formula  space group  functional  remark  magnetic moment [μB/formula unit]
CaFeGaO4  #63  r2SCAN+U  -  0.00
MoRh2Al  #139  optPBE-vdW  -  0.17
AlB2-type YB2  P6/mmm  r2SCAN meta-GGA  -  0.00
LuCoAl  #156  r2SCAN meta-GGA  -  1.06
bismuthinite (Bi2S3)  -  rev-vdW-DF2  -  0.00
Ga2AlSe2S2  Pnnm  r2SCAN+rVV10  -  0.00
Mg2ZnPN  P4/mmm  HSE06 hybrid DFT  -  0.00
CoSn  #221  DFT (PBEsol)  another spin order may be lower  0.60
AlGe  #164  r2SCAN meta-GGA  -  0.00
Rh2Ge3  #167  r2SCAN meta-GGA  -  0.00
HfTa2O6  #136  r2SCAN meta-GGA  -  0.00
InMn2Rh3  #123  r2SCAN+SOC  another spin order may be lower  8.91
Ca3NpPu2N6  #12  r2SCAN meta-GGA  -  11.00
Hf4Fe3Co  #47  DFT (PBEsol)  another spin order may be lower  1.02
RbKBiNbO6  #7  r2SCAN meta-GGA  -  0.00
Mg2V2IBr7  #8  HISS  not the ground state  6.0
PrGaO3  #62  r2SCAN+rVV10  4f moments left out  0.00
LiMn3Co2O8  #8  PBE+U  other calculations of this phase find no net moment  10.00
UAu2Bi6  #164  r2SCAN meta-GGA  -  0.00
GdInI  #164  r2SCAN+rVV10  -  0.00
Fe3O2(O2)3  #148  r2SCAN+U  -  0.00
Li2MnCl4  #121  WC  another spin order may be lower  5.00
LiScPdPt  #216  DFT (PBEsol)  -  0.00
Ca2CuTeO6  #14  r2SCAN+U  -  0.00